DFT results

KAgSe (space group P63/mmc) by r2SCAN => volumetric mass density 4.58 g cm⁻³, energy of cohesion 2.90 eV/atom; vs measured: KAgSe (PbFCl type, P4/nmm): density = 4.84 g/cm³ (X-ray density, X-ray diffraction)
PbKAs (space group P6_3/mmc, No. 194) by PBEsol => volumetric mass density 5.258 g cm⁻³, mean nearest-neighbour distance 3.140 Å, a 4.928 Å, c-axis lattice parameter 9.646 Å, average distance from the Pb site to its 3 nearest neighbors 2.845 Å
C2H4O2Se2 (space group P21) by r²SCAN+D3 => volumetric mass density 2.43 g cm⁻³
NaRbSiO3 (space group Aea2, No. 41) by r2SCAN => volumetric mass density 3.07 g cm⁻³, energy relative to competing phases 45 meV atom⁻¹, energy of cohesion 4.98 eV/atom
(H3O)Li2(HSO4)(SO4)·H2O (space group P1, No. 1) by r2SCAN => volumetric mass density 2.25 g cm⁻³, energy relative to competing phases 15 meV atom⁻¹, energy of cohesion 4.02 eV/atom
Sn4NdSb4 (space group P3m1, No. 156) by PBEsol => volumetric mass density 6.87 g cm⁻³, density of states at the Fermi energy 0.32 per eV per atom
Ag3AsS4 (space group Pmn21) by r2SCAN => volumetric mass density 4.84 g cm⁻³, energy relative to competing phases -2 meV atom⁻¹, energy of cohesion 3.06 eV/atom
ReFeLa2N6 (space group Fm-3m, No. 225) by r2SCAN => volumetric mass density 8.59 g cm⁻³, energy relative to competing phases 186 meV atom⁻¹, energy of cohesion 5.54 eV/atom, density of states at the Fermi energy 0.20 per eV per atom
RhCa4Li3N4 (space group Cmmm, No. 65) by r2SCAN => volumetric mass density 2.99 g cm⁻³, energy relative to competing phases 35 meV atom⁻¹, energy of cohesion 3.87 eV/atom
CrLaSrO4 (space group I4mm, No. 107) by r²SCAN+U => volumetric mass density 6.11 g cm⁻³, energy relative to competing phases -21 meV atom⁻¹
VMnF5 (space group C2/c, No. 15) by r²SCAN+U => volumetric mass density 3.65 g cm⁻³
MgCaC (space group P4/nmm, No. 129) by r2SCAN => volumetric mass density 2.71 g cm⁻³, energy relative to competing phases 394 meV atom⁻¹, energy of cohesion 3.61 eV/atom
ZnBaAsH (space group P3m1, No. 156) by PBE => volumetric mass density 5.52 g cm⁻³, energy relative to competing phases -98 meV atom⁻¹, energy of cohesion 2.78 eV/atom
ScCrO3 (space group R3c) by r²SCAN+rVV10 => volumetric mass density 4.61 g cm⁻³, energy relative to competing phases 36 meV atom⁻¹, energy of cohesion 6.47 eV/atom
Pb3IBrF4 (space group I4mm, No. 107) by r²SCAN+rVV10 => volumetric mass density 7.70 g cm⁻³, energy relative to competing phases 13 meV atom⁻¹, energy of cohesion 3.80 eV/atom
Rh2Pt (space group Pnma) by r2SCAN => volumetric mass density 15.59 g cm⁻³, energy relative to competing phases 3 meV atom⁻¹, energy of cohesion 5.52 eV/atom, density of states at the Fermi energy 1.53 per eV per atom